At the r2SCAN meta-GGA level, Fe3CuN (Pm-3m) shows a magnetization of 1.72 T and a spin polarization ratio at the Fermi level of -74 %. Experimentally, Fe3CuN (antiperovskite, Pm-3m) has a saturation magnetisation of 0.504 T (300 K, 80 nm thick polycrystalline film; value depends on thickness).

According to r²SCAN+rVV10, the Y6WO12 (10-11)/SrCO3 (100) interface has an interface separation energy of 0.979 J m-2, a shortest interfacial contact distance of 2.27 Å and an interfacial dipole shift of -0.0525 eV.

At the HSE06+D3 level, C2H7N3Se2 (P-1) shows a ρ_calc of 2.583 g/cm3, a ⟨d_NN⟩ of 1.213 Å, a unit cell dimension a of 4.725 Å, a b-axis length of 7.204 Å, a lattice constant c of 9.013 Å and an average distance from the Se site to its first coordination shell of 1.881 Å.

According to r2SCAN meta-GGA, orthorhombic Ag3ScGeO5 (#36) has a calculated minimum direct band gap of 1.34 eV.